Calculated properties

LiInSiO4 olivine
functional: the study of doping limits (r2SCAN, against HSE06's band edges)
p-type pinning level E_pin − E_VBM: 1.81 eV
upper limit of the Fermi level under n-type doping, measured down from the CBM: 0.23 eV